Calculated properties

When BiLaO2Cl2 (P4/nmm) is calculated with r2SCANh, the unit cell volume (Z = 2) is 230.3 Å³.